{"compound": "Sr2Pd2Sn", "space_group": "No. 15", "method": "r²SCAN", "ΔE_hull [meV/atom]": 26, "cohesion energy [eV atom⁻¹]": 3.77, "Fermi-level density of states [per eV per atom]": 0.64, "γ_bare [mJ/(mol K²)]": 7.55, "density [g/cm^3]": 6.59, "formation enthalpy with spin-orbit coupling [eV atom⁻¹]": -0.758}
{"compound": "Mg4InGa15", "space_group": "P4/mmm", "method": "r²SCAN", "ΔE_hull [meV/atom]": 94, "cohesion energy [eV atom⁻¹]": 2.59, "Fermi-level density of states [per eV per atom]": 0.32, "γ_bare [mJ/(mol K²)]": 14.8, "density [g/cm^3]": 5.71}